DFT results

Ba$_{2}$SbI (No. 166) / r2SCAN+rVV10 / unit-cell volume (hexagonal axes, Z = 3) 542.2 Å³
La$_{12}$Ni$_{5}$Bi (No. 71) / r2SCAN meta-GGA / conventional cell volume (Z = 2) 1056 Å³ / volume per atom 29.34 Å³
YLuTa$_{2}$O$_{8}$ (No. 5) / MACE-MPA-0 (machine-learned potential) / cell volume V 295.8 Å³ / number of atoms in the cell 24 / volume per atom 12.32 Å³
Nb$_{2}$Cr$_{3}$Mo (No. 166) / r2SCAN+SOC / unit cell volume (hexagonal axes, Z = 3) 263.2 Å³